Simulation summary

compound  space group  system  theory  remark  result
L12 Al3Sc  Pm-3m, No. 221  -4.5% biaxial strain in the (110) plane  revPBE  -  volume 16.4 Å³ per atom
Fe  Fm-3m  -  GGA-PBE  doubtful  density of states within about 0.2 eV of the Fermi energy 1.706 states/eV per atom; ⟨vF⟩ 3.597 10⁵ m/s
AlCuAg  P3m1, No. 156  -  GGA-PBEsol  -  ρ(300 K) 6.7 uOhm cm
InYSSe2  R3m, No. 160  ultrathin sheet, 1 layer  PET-OMat-S+D3(BJ) (machine-learned potential)  -  cleaving energy 0.35 J m⁻²